First-principles data

film of cubic ScNiBi(110) on tetragonal CuGaSe2(110); r²SCAN+rVV10; work of separation (WoS): 1.23 J/m²; smallest cross-interface atomic separation: 2.24 Å; interface dipole barrier: -0.984 eV
film of half-Heusler YPtSb(100) on cubic NaBr(100); r²SCAN+rVV10; work of separation (WoS): 0.386 J/m²; smallest cross-interface atomic separation: 2.68 Å; interface dipole barrier: 0.922 eV
film of β-Ta2N(0001) on cubic PrB6(111); r²SCAN+rVV10; work of separation (WoS): 4.43 J/m²; smallest cross-interface atomic separation: 2.41 Å; ΔΦ (Ta2N relative to PrB6): 1.15 eV
film of hexagonal V2AlC(0001) on half-Heusler ZrCoBi(110); r²SCAN+rVV10 (remark: this method failed a lab check: work of separation); work of separation (WoS): 3.73 J/m²
film of α-MoB(001) on orthorhombic antiperovskite Sr3SiO(010); r²SCAN+rVV10 (remark: this method failed a lab check: work of separation); work of separation (WoS): 1.46 J/m²
film of tetragonal SnO(001) on c-BN(110); r²SCAN+rVV10; work of separation (WoS): 0.546 J/m²; smallest cross-interface atomic separation: 2.35 Å; interface dipole barrier: -1.39 eV
film of β-BaCu4S3(011) on orthorhombic InS(010); r²SCAN+rVV10; work of separation (WoS): 1.06 J/m²; smallest cross-interface atomic separation: 2.25 Å; interface dipole barrier: -1.10 eV
film of rhombohedral ZnSnO3(11-20) on cubic GaN(110); r²SCAN+rVV10; work of separation (WoS): 3.37 J/m²; smallest cross-interface atomic separation: 1.83 Å; interface dipole barrier: 0.612 eV
Fm-3m SrS(100) on P3121 Te(10-10); r²SCAN+rVV10; work of separation (WoS): 0.337 J/m²; smallest cross-interface atomic separation: 3.26 Å; interface dipole barrier: -0.491 eV
W(110) on LiF(001) (rock salt structure); r²SCAN+rVV10 (remark: this method failed a lab check: a work of adhesion's change between two substrates); interfacial cleavage energy: 0.35 J/m²; interfacial work of adhesion (bounded above by 2γ of the metal): 0.35 J/m²; Young contact angle θY: 156 °
Fd-3m TiW(100) [bcc (100)] on I4/mmm OsAl2(001); r²SCAN+rVV10 (remark: this method failed a lab check: work of separation); work of separation (WoS): 4.70 J/m²
film of orthorhombic MgTi2O5(110) on orthorhombic Ca3VN3(100); r²SCAN+rVV10; work of separation (WoS): 1.18 J/m²; smallest cross-interface atomic separation: 1.93 Å; interface dipole barrier: 1.60 eV
Imm2 Cu2SnTe3(010) on Pnma GdAlO3(001); r²SCAN+rVV10 (remark: this method failed a lab check: work of separation); work of separation (WoS): 0.42 J/m²
film of cubic MgAl2O4(110) on trigonal Cs2PtC2(10-10); r²SCAN+rVV10; work of separation (WoS): 0.443 J/m²; smallest cross-interface atomic separation: 2.60 Å; interface dipole barrier: 1.85 eV
film of cubic KMgF3(100) on tetragonal AlInP2(100) [zincblende (110)], lattice match 4; r²SCAN+rVV10; work of separation (WoS): 0.517 J/m²; smallest cross-interface atomic separation: 1.87 Å; interface dipole barrier: -0.832 eV
P6/mmm TaB2(10-11) on F-43m ScNiSb(110); r²SCAN+rVV10 (remark: this method failed a lab check: work of separation); work of separation (WoS): 2.28 J/m²
Cu(001) on V-terminated SrVO3(001); r²SCAN+rVV10; interfacial cleavage energy: 1.36 J/m²; interfacial work of adhesion (bounded above by 2γ of the metal): 1.36 J/m²; Young contact angle θY: 109 °; interfacial spacing d: 2.10 Å
film of cubic BaO(100) on palmierite-type Ba3V2O8(01-12); r²SCAN+rVV10; work of separation (WoS): 0.563 J/m²; smallest cross-interface atomic separation: 2.51 Å; interface dipole barrier: -0.301 eV
I4/mmm Pt2Si(112) on F-43m InSb(110); r²SCAN+rVV10 (remark: this method failed a lab check: work of separation); work of separation (WoS): 1.54 J/m²
Pnma TiSi(110) on Pm-3m TbMg(100); r²SCAN+rVV10; work of separation (WoS): 2.69 J/m²; smallest cross-interface atomic separation: 2.72 Å; ΔΦ (TiSi relative to TbMg): 1.24 eV
film of trigonal MgCl2(0001) on hexagonal InN(0001)A; r²SCAN+rVV10; work of separation (WoS): 0.07 J/m²; smallest cross-interface atomic separation: 2.08 Å
film of hexagonal CuI(11-20) on monoclinic ZnSiO3(110); r²SCAN+rVV10; work of separation (WoS): 0.50 J/m²; smallest cross-interface atomic separation: 1.97 Å; interface dipole barrier: -0.53 eV
film of cubic GaAs(110) on rhombohedral CdCN2(11-20); r²SCAN+rVV10; work of separation (WoS): 0.997 J/m²; smallest cross-interface atomic separation: 2.00 Å; interface dipole barrier: 1.14 eV
Mo(110) on Hf-terminated HfB2(0001); r²SCAN+rVV10; interfacial cleavage energy: 4.95 J/m²; interfacial work of adhesion (bounded above by 2γ of the metal): 4.95 J/m²; Young contact angle θY: 62 °; interfacial spacing d: 2.53 Å